Calculated properties

At the DFT (r2SCAN) level, CoCu2Ga6 [I4/mmm] shows a magnetic moment per formula unit of 0.00 μB.
According to DFT (PBEsol), Co2Li11 [I-43m] (remark: not the ground state) has a magnetic moment per formula unit of 1.58 μB.
At the DFT-LDA level, Fe9CoPtPd [Pm] (remark: another spin order may be lower) shows a magnetic moment per formula unit of 26.32 μB.
According to DFT (r2SCAN), CuCrV3O10 [C2/m] (remark: another spin order may be lower) has a magnetic moment per formula unit of 2.00 μB.
At the DFT (r2SCAN) level, Mo2Tc2C3 [P-6m2] shows a magnetic moment per formula unit of 0.00 μB.
According to PBE+U, LiBaFeF6 [P-31c] (remark: another spin order may be lower) has a magnetic moment per formula unit of 5.00 μB.
At the DFT (PBEsol) level, La2CoNi5Cu4 [Cmmm] (remark: another spin order may be lower) shows a magnetic moment per formula unit of 1.17 μB.
According to DFT (r2SCAN), Ti3Fe3CoAl [R3m] has a magnetic moment per formula unit of 0.00 μB.
At the TPSS level, Al5Co2MnPtCu [Pm] (remark: another spin order may be lower) shows a magnetic moment per formula unit of 2.01 μB.
At the r2SCAN+rVV10 level, Cs2PdRh2S4 [Fmmm] shows a magnetic moment per formula unit of 0.00 μB.
At the PBE+U level, Eu5Ta4O15 [P-3m1] shows a magnetic moment per formula unit of 34.99 μB.
According to DFT (r2SCAN), Co10AlB3 [Fm-3m] has a magnetic moment per formula unit of 12.61 μB.